Computed values

BaSn2O3 (Cmcm) by DFT (r2SCAN) (remark: without LO-TO splitting) => highest-frequency Γ mode without LO–TO splitting 633 1/cm
LaZnBiO (lanthanum zinc bismuth oxide) (P4/nmm) by r2SCAN shifted to the HSE06 gap => ordinary refractive index at 589 nm 4.58, c-axis refractive index at 589 nm 3.95